Calculated properties

Compound & Space group & System & Theory & Remark & Result \\
\hline
tetragonal BiGaHf4 & I422 & - & r²SCAN & - & Fermi-level density of states 0.33 per eV per atom \\
cubic HfRaS3 & Pm-3m & - & r²SCAN+rVV10 & - & mean Bader atomic volume of radium 30.1 Å^3; mean Bader atomic volume of hafnium 11.8 Å^3; mean Bader atomic volume of sulfur 27.8 Å^3 \\
tetragonal AuRhNbTi & P4mm & - & r²SCAN & - & E_f -0.4 eV/atom \\
rhombohedral Mo4GaSe8 & - & - & r²SCAN & - & calculated direct gap E_g^dir 0.51 eV \\
Sr2ScPd4Ge3 & P-4m2 & - & r²SCAN & - & cell volume per atom 20 Å³ per atom \\
rhombohedral AuOF & R-3 & T = 300 K & r²SCAN & - & lattice contribution to the thermal conductivity 3.0 W m⁻¹ K⁻¹; lattice thermal conductivity without isotope scattering 3.0 W m⁻¹ K⁻¹; lattice thermal conductivity at a grain size of 100 nm 1.8 W m⁻¹ K⁻¹; phonon thermal diffusivity 1.6 mm²/s; volumetric heat capacity at constant volume 1.82 MJ/(m³ K); anharmonic phonon line width in % of frequency (heat-capacity-weighted average) 1.9 \\
orthorhombic Ga3AlAsBi3 & Pmm2 & - & PET-OMat-S (machine-learned potential) & metallic, and in good metals electrons carry most of the heat; the lattice part leaves out scattering by electrons, so may be too high & wavenumber of the lowest-lying optical phonon at the Brillouin zone centre (negative if imaginary) 29.95 cm^-1; orientation-averaged phonon thermal conductivity at 300 K 5.954 W m⁻¹ K⁻¹; mean phonon thermal conductivity κ_ph at 300 K, excluding phonon-isotope scattering 5.970 W m⁻¹ K⁻¹ \\
tetragonal zirconia & P42/nmc & substitutional lanthanum impurity at the zirconium site & r²SCAN with HSE06 band edges & - & PL FWHM (300 K, electron capture, initial charge 0) 0.75 eV \\